DFT results

Crystal & Symmetry & Case & Method & Average DOS within approximately ±0.2 eV of the Fermi level [states/eV per atom] & Degree of spin polarisation around E$_F$ [%] & Largest single-site spin moment (m$_{max}$) [μB] \\
\hline
Ce$_2$FeGe$_4$ & Amm2, No. 38 & -1% uniaxial deformation along [100] & DFT-r2SCAN & 1.049 & 24.17 & 1.788 \\